DFT results

crystal; symmetry; case; functional; remark; result
Ba2PuO2(PO4)2; C2/m; -; r2SCAN; -; "N_v at 300 K 4e+20 cm^-3; energy separation to the next valence band of the same spin 0.12 eV; energy separation between the spin-up and spin-down valence-band maxima 0.18 eV"
antiperovskite MgNi3C; -; -; r2SCAN; -; E_f -0.1 eV atom⁻¹
Nb3As2P(0 1 0) slab; Imm2, orthorhombic; film thickness 5.1 Å; HSE06; -; theoretical bandgap energy 0.0 eV
Mg3ZrAu2; Pmc21, orthorhombic; -; r2SCAN; -; "electric field gradient V_zz at Zr 3.58 ×10²¹ V/m²; (V_xx − V_yy)/V_zz at the Zr site 0.84; absolute value of the nuclear quadrupole coupling constant of zirconium 15.2 MHz; highest pure quadrupole resonance frequency of zirconium 4.14 MHz"
Ag5Au6Zn; C2/m; -; r2SCAN; -; "real dielectric function ε_1(633 nm) -15; dielectric loss factor ε″ at 633 nm wavelength 2.3"
BaSn2O3; C2/c, monoclinic; -; r2SCAN; -; static relative permittivity 18
MgCd2Se2Te; Cm, monoclinic; -; HSE06; -; theoretical bandgap energy 1.6 eV
ZrTaAs; Pnma; -; r2SCAN; -; "4d orbital population per Zr atom (occupied states) 3.2; occupied Zr 4d band center relative to the Fermi level -2.59 eV; 5d orbital population per Ta atom (occupied states) 4.2; occupied Ta 5d band center relative to the Fermi level -2.63 eV; 4s orbital population per As atom (occupied states) 1.4; occupied As 4s band center relative to the Fermi level -12.68 eV"
Ac2OH4; R-3m, rhombohedral; -; SevenNet-0 (machine-learned potential); -; E_f -1.2 eV atom⁻¹
Ba3(BO3)P; P63/mmc, hexagonal; vacancy on the phosphorus sublattice; r2SCAN with HSE06 band edges; further charges may be stable; luminescence band width at 300 K for capture of an electron by the defect with charge +2 0.39 eV
WMo2Cl12; P-31m; -; r2SCAN+U+rVV10; -; maximum spin moment within an atomic sphere 2.12 μB
BiAlS3; P21/c, monoclinic; valence-band holes; r2SCAN + spin-orbit coupling; -; "S (600 K, doping 1e+18 cm⁻³) 714 μV K⁻¹; S (600 K, doping 1e+19 cm⁻³) 517 μV K⁻¹; S (600 K, doping 1e+20 cm⁻³) 323 μV K⁻¹; S (600 K, doping 1e+21 cm⁻³) 148 μV K⁻¹"
ScIn2CrO6; R3; Ga substituting for In (site 2 of 2), 1 in 8; PBE0; -; "theoretical largest gap near E_F 4.391 eV; theoretical highest occupied to lowest unoccupied eigenvalue gap 4.391 eV; M_tot per cell 12 μB; maximum spin magnetic moment on a single atom 2.624 μB"
MnFeCo2; P4/mmm, tetragonal; -; the RPA on formation and cohesion (on r2SCAN's orbitals); -; RPA cohesive energy 3.84 eV atom⁻¹
Li2VBr4; Cmmm, orthorhombic; -; r2SCAN+U shifted to the HSE06 gap; -; "refractive index at 589 nm for light polarized along a 1.86; refractive index along the b axis at 589 nm 1.87; refractive index n in the crystallographic c direction at λ = 589 nm 1.89"
Mg2PdO4; Imma, orthorhombic; -; HSE06; -; theoretical bandgap energy 2.5 eV